With r2SCAN, we obtain for Ca2Pt4Ga3Sn intermetallic in P-4m2, #115 an E_hull of 25 meV per atom, a cohesive energy per atom of 4.77 eV atom⁻¹, a density of states at the Fermi energy of 0.44 per eV per atom, a γ_bare of 10.5 mJ/(mol K²), a mass density of 10.2 g cm⁻³ and a ΔE_f with SOC of -0.878 eV atom⁻¹.

With PBEsol+DMFT, we obtain for RhCo2NiAl4 intermetallic in R-3m, #166 a Sommerfeld constant of 29.592 mJ/(mol K²).

With r2SCAN, we obtain for Y2AuGa2 intermetallic in C2/m, #12 an E_hull of 17 meV per atom, a cohesive energy per atom of 4.31 eV atom⁻¹, a density of states at the Fermi energy of 0.39 per eV per atom, a γ_bare of 4.60 mJ/(mol K²), a mass density of 7.79 g cm⁻³ and a ΔE_f with SOC of -0.859 eV atom⁻¹.

Calculations on Ba2CuF2O2 in I4/mmm, #139 with r2SCAN yield an E_hull of 79 meV per atom, a cohesive energy per atom of 4.98 eV atom⁻¹, a density of states at the Fermi energy of 0.04 per eV per atom, a γ_bare of 0.70 mJ/(mol K²) and a mass density of 5.76 g cm⁻³.